DFT results

Task: estimate the r²SCAN+rVV10 result for the 121Sb Mössbauer spectrum of Ba2PdAgSb2 [P-6m2].
Answer: average Mössbauer isomer shift (IS) referenced to InSb 1.33 mm/s

Task: estimate the r²SCAN+rVV10 result for the Mössbauer hyperfine parameters of 121Sb in monoclinic Ba₂CaSn₂Sb₄ [C2/m].
Answer: average Mössbauer isomer shift (IS) referenced to InSb -0.58 mm/s

Task: estimate the DFT (r2SCAN) result for the Mössbauer hyperfine parameters of 121Sb in tetragonal Ti₂SiSb₃ [P4̄m2].
Answer: average Mössbauer isomer shift (IS) referenced to InSb 0.40 mm/s

Q: What does DFT (r2SCAN) give for the Mössbauer hyperfine parameters of 121Sb in tetragonal Sr₂Pt₄CuSb₃ [P4̄m2]?
A: The average Mössbauer isomer shift (IS) referenced to InSb is 1.76 mm/s.